compound, symmetry, functional, result
cubic spinel In2CdO4, -, MACE-MPA-0+D3(BJ) (machine-learned potential), cell volume V 794.0 Å³; number of atoms in the cell 56
PbTe2, I4/mcm, r²SCAN+rVV10, cell volume 396.4 Å³; number of atoms in the cell 12; volume per atom 33.03 Å³
Al6Si5, R-3c, MACE-MPA-0 (machine-learned potential), unit-cell volume (hexagonal axes) 1273 Å³; number of atoms in the cell 66; volume per atom 19.29 Å³
Ce2SbN2, I4/mmm, GGA-PBE, volume of the conventional unit cell (10 atoms) 212.2 Å³
Cu3PS2Se2, C2, PET-OMat-S (machine-learned potential), unit-cell volume (Z = 2) 306.5 Å³
Cu6Ni6MnSc3, R3, GGA-PBEsol, "cell volume (hexagonal axes, 48 atoms) 614.1 Å³"
PdPt2Si, P2_1/m, GGA-PBEsol, volume of the conventional unit cell (Z = 2) 126.1 Å³; volume per atom 15.76 Å³
Nd2IrAg, P21/m, GGA-PBEsol, unit cell volume (8 atoms) 191.2 Å³; volume per atom 23.90 Å³
In4AsN3, P-43m, SCAN, cell volume 146.0 Å³; number of atoms in the cell 8
Ge2SnSiO8, Pm, PET-OMat-S+D3(BJ) (machine-learned potential), volume of the conventional unit cell 117.9 Å³; number of atoms in the cell 12; volume per atom 9.821 Å³
WTa5, C2/m, PET-MAD-S 1.6 (machine-learned potential), conventional cell volume (Z = 2) 212.4 Å³; volume per atom 17.70 Å³
FeCl2, Pnnm, r²SCAN+U, cell volume (6 atoms) 127.3 Å³; volume per atom 21.22 Å³
In2BiSbS6, Pmn21, PET-OMAD-S (machine-learned potential), unit cell volume (Z = 2) 467.8 Å³
LiBa3Cu2P3, P-62m, r²SCAN+rVV10, cell volume (Z = 1) 212.2 Å³
AlCuPd2, P4/mmm, r²SCAN, unit-cell volume 54.32 Å³; number of atoms in the cell 4
Ga4RhLa2Ge2, I4/mmm, MACE-MPA-0 (machine-learned potential), unit cell volume (Z = 2) 392.2 Å³
Sc2SbTe, R-3m, r²SCAN, unit cell volume (hexagonal axes) 306.7 Å³; number of formula units Z 3
Ge2C3, C2/m, GFN1-xTB (tight binding), unit cell volume (Z = 4) 226.4 Å³; volume per atom 11.32 Å³
HgNi3C, Pm-3m, GGA-PBE, cell volume (Z = 1) 58.59 Å³
Ti2WAl5, Pmm2, PET-OMAD-S (machine-learned potential), unit-cell volume 122.7 Å³; number of atoms in the cell 8; volume per atom 15.34 Å³
FeNa3O2, Imm2, r²SCAN, conventional cell volume 414.2 Å³; number of atoms in the cell 24
anatase-type ZrO2, I4_1/amd, rigid-ion Morse (force field), unit-cell volume (Z = 4) 171.0 Å³
In4AlAs3Sb2, Cm, MACE-MPA-0+D3(BJ) (machine-learned potential), unit-cell volume 592.2 Å³; number of formula units Z 2; volume per atom 29.61 Å³
Al2SbP, P3m1, PET-OMAD-S (machine-learned potential), unit-cell volume 97.82 Å³; number of formula units Z 1; volume per atom 24.45 Å³